* Li2NaTaS4 (P-42m), +3% biaxial strain parallel to (001): PBEsol0 calculated smallest valence-to-conduction band gap at the same k-point 5.036 eV